| Compound | Space group | Case | Theory | Result |
|---|---|---|---|---|
| GaAl2As3 | Cc | Cr atom occupying a Ga lattice site (Cr_Ga) | r2SCAN with HSE06 band edges | unpaired electron count at charge +1 2; unpaired electron count at charge 0 3; unpaired electron count at charge -1 4; unpaired electron count at charge -2 5 |
| BaAlGeH | P3m1 | T = 600 K | DFT (r2SCAN) | lattice thermal conductivity 3.9 W/m-K; isotopically pure κph 4.0 W/m-K; lattice thermal conductivity at a crystallite size of 100 nm 3.0 W/m-K; phonon thermal diffusivity 2.3 mm²/s; volumetric heat capacity at constant volume 1.72 MJ/(m³ K) |
| shandite-type Pd3Tl2S2 | - | - | DFT (r2SCAN) | near-Fermi-level density of states (DOS, window half-width ≈ 0.4 eV) 0.509 states/eV per atom |
| Ra2ReF8 | C2/m | - | DFT (r2SCAN) | ΔHf -3.3 eV per atom |
| Sc2S2Te | Immm | - | EV93 | average electron effective mass 0.86 m0 |
| Au3F8 | P21/c | - | r2SCAN+rVV10 | RMS atomic displacement (Au, a axis, 298 K) 0.119 Å; u_rms(Au) along b at 298 K 0.105 Å; u_rms,∥c(Au, 298 K) 0.119 Å; RMS atomic displacement (F, a axis, 298 K) 0.156 Å; u_rms(F) along b at 298 K 0.138 Å; u_rms,∥c(F, 298 K) 0.156 Å |
| monoclinic GeAs | - | T = 300 K | r2SCAN+rVV10 | median group velocity of heat-carrying phonons along the direction of lowest thermal conductivity 0.80 km/s; median τph (heat carriers, lowest-κ direction) 59 ps |
| NbO2 | P2/c | - | DFT (r2SCAN) | T_vis of a 10 nm film 64 %; energy width ΔE of the hyperbolic window 0.00 eV; average interband ε₂ between 800 and 2500 nm 22 |
| MnNi6Zn2 | Fmmm | - | r2SCAN+SOC | spin-only saturation magnetization μ₀M_s 0.75 T |
| MoCo2NiAl2 | I4mm | - | DFT-PBEsol | ρ_calc 7.660 g/cm3; mean distance to the closest neighbouring atom 2.459 Å; a-axis length 3.854 Å; lattice parameter c 19.06 Å; mean separation ⟨d⟩ between nickel and its 13 closest neighbors 2.605 Å; mean separation ⟨d⟩ between cobalt and its 13 closest neighbors 2.610 Å |
| Cd14O(BO3)8 | P1 | - | DFT (r2SCAN) | mean atomic volume 12 Å³/atom |
| Sc3Co6ZnIn2 | C2/m | - | DFT (r2SCAN) | frequency of the lowest Γ-point optical mode (negative values denote imaginary frequencies) 86.88 cm-1 |
| Sc2GeTe | R-3m | - | DFT (r2SCAN) | number of electrons in occupied 3d states per Sc atom 1.8; occupied Sc 3d band center relative to the Fermi level -2.09 eV; number of electrons in occupied 4s states per Ge atom 1.5; occupied Ge 4s band center relative to the Fermi level -8.13 eV; number of electrons in occupied 4p states per Ge atom 3.4; occupied Ge 4p band center relative to the Fermi level -1.68 eV |
| Fe6Mn5Ni | Immm | at the lattice parameters of Fe6Pt5Ni | DFT (r2SCAN) | calculated energy gap 0.0 eV |
| RbNaCa2I6 | R-3 | - | r2SCAN+rVV10 | modulus of rigidity (G) 5 GPa; E-modulus 14 GPa |
| Sr6Nb2O11 | P1 | - | hybrid DFT (HSE06) | calculated energy gap 5.1 eV |